Computed values

Formula & Space group & System & Theory & Result & expt. \\
\hline
diboron trioxide (B2O3) & Cc, #9 & - & r2SCAN, quasi-harmonic to first order, at constant pressure & C$_{p}$(300 K) from r2SCAN 62.5 J/(mol K) & B2O3 (phase not stated): heat capacity = 62.761 J/(mol K) (298.15 K, crystalline) \\
CdMgSe$_{2}$ & R3m, #160 & - & PET-OMAD-S (machine-learned potential) & lowest Γ-point phonon frequency excluding acoustic modes (imaginary reported as negative) 38.24 cm-1; coefficient of linear expansion at 300 K averaged over the three principal axes 4.800 10⁻⁶/K; overall Grueneisen parameter (T = 300 K) 0.490; isobaric heat capacity C$_{p}$ at T = 300 K 94.60 J/(mol K); S_298.15 154.52 J/(mol K) & - \\
Ag$_{3}$Pt & Pm$\bar{3}$m, #221 & - & PET-OMAD-S (machine-learned potential) & coefficient of linear expansion at 300 K averaged over the three principal axes 15.94 10⁻⁶/K; overall Grueneisen parameter (T = 300 K) 2.766; isobaric heat capacity C$_{p}$ at T = 300 K 100.56 J/(mol K); S_298.15 160.52 J/(mol K) & - \\
SrAlSi & P$\bar{6}$m2, #187 & - & PBEsol, quasi-harmonic to first order, at constant pressure, with the electrons' part, if any & heat capacity at constant pressure at 300 K by PBEsol 70.2 J/(mol K) & - \\
ErIrSn & P$\bar{6}$2m, #189 & - & PBEsol, harmonic, at constant volume & isochoric heat capacity at T = 298 K from harmonic lattice dynamics (DFT-PBEsol) 72.6 J/(mol K) & - \\
Zr$_{5}$BSb$_{3}$ & P6$_{3}$/mcm, #193 & - & PET-MAD, by thermodynamic integration & melting temperature from a universal interatomic potential 2311 K; ΔH$_{fus}$ (uMLIP) 349.2 kJ/mol; ΔV/V on melting (uMLIP) 11.0 % & - \\
B2 cobalt monoaluminide (CoAl) & - & - & GGA-PBEsol & coefficient of linear expansion at 300 K averaged over the three principal axes 9.070 10⁻⁶/K; overall Grueneisen parameter (T = 300 K) 1.666; isobaric heat capacity C$_{p}$ at T = 300 K 43.84 J/(mol K); S_298.15 42.00 J/(mol K) & standard entropy = 54.4 J/(mol K) (cubic, 298 K) \\
ThRu$_{4}$Sb$_{12}$ & Im$\bar{3}$, #204 & - & PBEsol, harmonic & upper bound over lower bound of the lowest phononic bandgap from DFT-PBEsol (taken as 1 without a gap) 1; phonon zero-point energy (ZPE) with the PBEsol functional 27.5 meV atom⁻¹; PBEsol vibrational entropy S$_{vib}$ at 298 K 626 J/(mol K); isochoric heat capacity at T = 298 K from harmonic lattice dynamics (DFT-PBEsol) 403 J/(mol K) & - \\
RbBiS$_{2}$ & R$\bar{3}$m, #166 & - & GGA-PBEsol & lowest Γ-point phonon frequency excluding acoustic modes (imaginary reported as negative) 53.57 cm-1; coefficient of linear expansion at 300 K averaged over the three principal axes 18.53 10⁻⁶/K; in-plane (⊥ c) coefficient of linear thermal expansion at 300 K 18.75 10⁻⁶/K; linear thermal expansivity along c at 300 K 18.09 10⁻⁶/K; overall Grueneisen parameter (T = 300 K) 1.635; isobaric heat capacity C$_{p}$ at T = 300 K 98.44 J/(mol K) & - \\
AlInP$_{2}$ & P$\bar{4}$m2, #115 & - & PET-OMAD-S (machine-learned potential) & coefficient of linear expansion at 300 K averaged over the three principal axes 3.403 10⁻⁶/K; overall Grueneisen parameter (T = 300 K) 0.473; isobaric heat capacity C$_{p}$ at T = 300 K 87.12 J/(mol K); S_298.15 108.88 J/(mol K) & - \\
zirconium(IV) silicate (ZrSiO4) & I4$_{1}$/amd, #141 & - & PET-OMAD-S (machine-learned potential) & lowest Γ-point phonon frequency excluding acoustic modes (imaginary reported as negative) 137.0 cm-1; coefficient of linear expansion at 300 K averaged over the three principal axes 2.798 10⁻⁶/K; overall Grueneisen parameter (T = 300 K) 0.681; isobaric heat capacity C$_{p}$ at T = 300 K 101.46 J/(mol K); S_298.15 87.00 J/(mol K) & linear thermal expansion coefficient = 4.6 10⁻⁶/K (zircon, ceramic, mean up to 1000 C), Grüneisen parameter = 0.99 (zircon, from thermal expansion, bulk modulus and specific heat, from elastic constants), heat capacity = 98.4 J/(mol K) (zircon, 298 K), standard entropy = 20.2 cal/(mol K) (zircon, 298 K) \\
Ca$_{3}$Y$_{5}$Cu$_{2}$Zn$_{2}$ & P4/mmm, #123 & element: Ca & PBEsol, harmonic, at constant volume & isochoric heat capacity at T = 298 K from harmonic lattice dynamics (DFT-PBEsol) 292 J/(mol K) & - \\